First-principles data

Formula	Space group	Case	Functional	Remark	Result
NbMnFe4	F-43m	-	r²SCAN	-	dip position in the reflection spectrum 420 nm; R$_{min}$ at the reflectivity dip 49 %
V$_2$CoPt$_2$	#12	-	r²SCAN	-	absolute value of eQV_zz/h at the cobalt nucleus 60.0 MHz; highest zero-field quadrupole resonance frequency of the Co nuclei 12.1 MHz
Ca$_3$AlN$_3$	#14	point defect Va$_{\mathrm{Ca}}$, Wyckoff position 4e (0.35, 0.72, 0.8), at the chemical potential limit most favorable to the defect	r²SCAN with HSE06 band edges	-	defect formation energy at mid-gap 1.25 eV
O-terminated diamond(111)/LaGa$_2$ interface	-	-	r²SCAN with HSE06 band edges	this method failed its lab check	φ$_{Bn}$ 4.29 eV; φ$_{Bp}$ 1.00 eV
rutile SnO$_2$	#136	Va$_{\mathrm{Sn}}$–F$_{\mathrm{O}}$ pair	r²SCAN	F_O–v_Sn can rearrange into a lower defect	trap level E$_t$ − E$_v$ (2-/3-) 1.32 eV
Zr$_2$Ta$_3$Ir	#194	-	r²SCAN	-	N_4d(E$_F$) of Zr in states/(eV·Zr atom) 0.50; N_5d(E$_F$) of Ta in states/(eV·Ta atom) 0.54; N_5d(E$_F$) of Ir in states/(eV·Ir atom) 0.46
TiV$_5$Au$_2$	#115	-	r²SCAN	-	mean net atomic charge of Ti from Bader analysis 1.16 e; mean net atomic charge of V from Bader analysis 0.61 e; mean net atomic charge of Au from Bader analysis -2.11 e
LaRu$_3$B$_2$	#191	-	r²SCAN	-	density of states at the Fermi energy 0.62 per eV per atom